DFT results

Within PBEsol, with HSE06's band energies, wurtsalt ZnZrN2 in P3m1 is found to have an acoustic-phonon share of the inverse hole mobility 1/μ<sub>h</sub> (nearest 5%) of 10 %, a hole momentum relaxation time of 40 fs, a μ<sub>h</sub> along c (tetragonal, trigonal or hexagonal) of 50 cm² V⁻¹ s⁻¹, a μ<sub>p</sub> along the axis of maximum hole mobility, from full matrix elements of 140 cm² V⁻¹ s⁻¹, an abs(S) at n<sub>h</sub> = 10¹⁸ cm⁻³ (same model) of 440 μV/K and a density of states effective mass m*<sub>d</sub> of holes from HSE06 bands of 0.84 m_0.